Calculated properties

| Formula | Symmetry | Theory | Result |
|---|---|---|---|
| Co4In | I4/m | r2SCAN | nearest neighbours (Co–Co) 2.44 Å; nearest neighbours (Co–In) 2.65 Å |
| C10H9ClN4S | P-1 | r²SCAN+rVV10 | nearest neighbours (C–Cl) 1.73 Å |
| hexagonal Ge2La3RhSn3 | P-62m | r2SCAN | nearest neighbours (Rh–Sn) 2.85 Å; nearest neighbours (Sn–Ge) 3.02 Å; nearest neighbours (La–Rh) 3.11 Å |
| tetragonal BaKO4Ta | I4mm | r2SCAN | nearest neighbours (Ta–O) 1.91 Å; nearest neighbours (Ba–O) 2.68 Å; nearest neighbours (K–O) 2.75 Å |
| orthorhombic O12P4V | Pbcn | r²SCAN+U | nearest neighbours (P–O) 1.45 Å; nearest neighbours (V–O) 1.84 Å |
| tetragonal Ru2TiY | P4/mmm | r2SCAN | nearest neighbours (Ti–Ru) 2.68 Å; nearest neighbours (Y–Ru) 2.93 Å |
| monoclinic As3Ba6Br2I | C2/m | r²SCAN+rVV10 | nearest neighbours (Ba–As) 3.21 Å; nearest neighbours (Ba–Br) 3.54 Å; nearest neighbours (Ba–I) 3.60 Å |
| CeHSe | P63/mmc | r2SCAN | nearest neighbours (Ce–H) 2.34 Å; nearest neighbours (Ce–Se) 3.08 Å |
| orthorhombic Al3Au2HfIrTi2 | Amm2 | r2SCAN | nearest neighbours (Au–Al) 2.52 Å; nearest neighbours (Ir–Al) 2.55 Å; nearest neighbours (Ti–Ir) 2.64 Å; nearest neighbours (Hf–Ir) 2.75 Å |
| orthorhombic Ba3PdSr | Pmn2_1 | r²SCAN+rVV10 | nearest neighbours (Sr–Pd) 3.05 Å; nearest neighbours (Ba–Pd) 3.12 Å |
| orthorhombic AgO8P2Pd2 | Fddd | r2SCAN | nearest neighbours (P–O) 1.53 Å; nearest neighbours (Pd–O) 2.00 Å; nearest neighbours (Ag–O) 2.29 Å |
| rhombohedral Au4MgSc2Sn | R-3m | r2SCAN | nearest neighbours (Mg–Au) 2.76 Å; nearest neighbours (Sc–Au) 2.82 Å; nearest neighbours (Au–Sn) 2.97 Å |
| Y3Ge7 | Cmmm | r2SCAN | nearest neighbours (Ge–Ge) 2.56 Å; nearest neighbours (Y–Ge) 2.88 Å |
| cubic Cd3Cs4F12Sr | Im-3m | r2SCAN | nearest neighbours (Cd–F) 2.19 Å; nearest neighbours (Sr–F) 2.36 Å; nearest neighbours (Cs–F) 3.21 Å |
| monoclinic CrCmOS2 | C2/m | r2SCAN | nearest neighbours (Cr–O) 1.96 Å; nearest neighbours (Cm–O) 2.30 Å; nearest neighbours (Cr–S) 2.42 Å |
| orthorhombic In2MoTi3 | Cmmm | r2SCAN | nearest neighbours (Ti–Mo) 2.68 Å; nearest neighbours (Ti–In) 2.82 Å |